At the r²SCAN level, hexagonal tungsten dinitride (No. 181) shows an electron mass in the lightest direction of 0.27 mₑ, an electron mass in the heaviest direction of 0.45 mₑ, an electrons' distance to the next band at their edge of 1.58 eV, an electrons' least distance to the next band, among the states near their edge of 1.27 eV, a distance from the electrons' edge to the other spin's of 0.00 eV and a hole mass in the lightest direction of 0.67 mₑ.